First-principles data

r2SCAN+rVV10 run on SrBi2Cu2O4Se2 (I4/mmm, tetragonal) finished: R(450 nm) = 16 %, R(550 nm) = 18 %, R(633 nm) = 12 %, R(650 nm) = 11 %
r²SCAN run on AgBiSCl2 (Cmcm, orthorhombic) finished: size of the Cl NMR quadrupolar coupling C_Q = 11.4 MHz, highest Cl NQR frequency = 5.78 MHz
r2SCAN+rVV10 with HSE06 band edges run on chalcopyrite AgInSe2 (I-42d), Ag on In's site, in the growth that favours it most (remark: further charges may be stable) finished: midgap formation energy = 1.09 eV
r2SCAN+rVV10 run on tetragonal Zr2Ni(110)/cubic lithium bromide (100) junction finished: shortest interatomic distance across the interface = 2.89 Å, interfacial dipole = 0.45 eV